First-principles data

Crystal	Symmetry	Theory	Result
Li5US5	C2/m	r2SCAN	dNN(Li–S) 2.43 Å; dNN(U–S) 2.58 Å
Cs2PuI4Br2	#12	r2SCAN+rVV10	dNN(Pu–Br) 2.73 Å; dNN(Pu–I) 3.00 Å; dNN(Cs–Br) 3.70 Å
C10H16N6O4S	#2	r2SCAN+rVV10	dNN(H–O) 0.97 Å; dNN(H–N) 1.01 Å; dNN(C–H) 1.08 Å; dNN(C–N) 1.32 Å; C–C nearest-neighbor distance 1.39 Å; dNN(O–S) 1.46 Å
Zn2SiO4-V	#74	r2SCAN	dNN(Si–O) 1.64 Å; dNN(Zn–O) 2.05 Å
Ag2PbPuCl8 (silver lead plutonium chloride)	#2	r2SCAN+rVV10	dNN(Pu–Cl) 2.62 Å; dNN(Ag–Cl) 2.63 Å; dNN(Pb–Cl) 2.78 Å
Fr2InCl4	I4/mmm	r2SCAN+rVV10	dNN(In–Cl) 2.66 Å; dNN(Fr–Cl) 3.50 Å
NaBa4U3O12 (sodium barium uranium oxide)	#229	r2SCAN+U	dNN(U–O) 2.02 Å; dNN(Na–O) 2.37 Å; dNN(Ba–O) 3.10 Å
ThSe2 (thorium selenide)	#62	r2SCAN+rVV10	dNN(Th–Se) 2.93 Å